Simulation summary

Y2MgIr2 (No. 15) by r2SCAN → density of states at the Fermi energy 0.36 per eV per atom
BiSeI (bismuth selenide iodide) (No. 11) by SevenNet-l3i5+D3(BJ) (machine-learned potential) → E_f -0.6 eV atom⁻¹; vs observed: BiSeI (Pnma): formation enthalpy = -27.2 kcal/mol (vapour pressure measurement)
Er2MgGe2 (No. 127) by HSE06 → a-axis electrical conductivity per relaxation time σ/τ of the undoped material at 300 K 140 ×10¹⁸ per Ω m s, a-axis electrical conductivity per relaxation time σ/τ of the undoped material at 600 K 140 ×10¹⁸ per Ω m s, a-axis electrical conductivity per relaxation time σ/τ of the undoped material at 900 K 140 ×10¹⁸ per Ω m s, intrinsic c-axis conductivity normalised by the relaxation time τ at 300 K 260 ×10¹⁸ per Ω m s, intrinsic c-axis conductivity normalised by the relaxation time τ at 600 K 260 ×10¹⁸ per Ω m s, intrinsic c-axis conductivity normalised by the relaxation time τ at 900 K 260 ×10¹⁸ per Ω m s
Al2GeSe (No. 122), (110) slab, Al2GeSe termination above Al2GeSe, from the bulk band edges by HSE06 → surface EA 3.6 eV
sinoite (disilicon dinitride oxide), Si-site Sc by r2SCAN with HSE06 band edges (remark: further charges may be stable) → acceptor ionization energy (0/-) 1.39 eV, transition level ε(0/-) measured down from the CBM 5.21 eV
Zr3AuC (No. 63), (110) slab, 12.9 Å slab by r2SCAN → surface energy per unit area 2.1 J/m2
Cs2CuBr3 (No. 15) by r2SCAN+rVV10 → electron density-of-states effective mass 0.37 m0, electron effective density of states (Nc) at 300 K 5.5e+18 cm⁻³, energy distance from the lowest conduction band to the next 0.98 eV, hole effective mass m_p* 9.6 m0, density of states effective mass of holes 13 m0, effective DOS N_v (T = 300 K) 1.1e+21 cm⁻³
LiTlPu2S4 (Cmcm) by r2SCAN shifted to the HSE06 gap → refractive index at 589 nm for light polarized along a 2.42, b-axis refractive index at 589 nm 2.39, RI at 589 nm (along c) 2.53
PbSnSSe (No. 10), uniaxial [100] strain of -1.5% by GAM → energy difference ΔE with respect to the unstrained lattice 1.271 meV per atom, σ_uniaxial (tensile > 0) -0.876 GPa
SrCaAs2O7 (P-1) by r2SCAN → elastic constant C45 -1.1 GPa, elastic constant C46 -1.8 GPa, elastic constant C56 -2.0 GPa
CuNi2Co3S8 (No. 160) by r2SCAN → Fermi-level DOS projected onto Cu 3d orbitals (per eV per Cu atom) 0.28, Fermi-level DOS projected onto Ni 3d orbitals (per eV per Ni atom) 0.79, Fermi-level DOS projected onto Co 3d orbitals (per eV per Co atom) 0.53, Fermi-level DOS projected onto S 3p orbitals (per eV per S atom) 0.39
Co8IrS8 (No. 225) by r2SCAN → ε′(633 nm) 9.3, ε_2 at 633 nm 27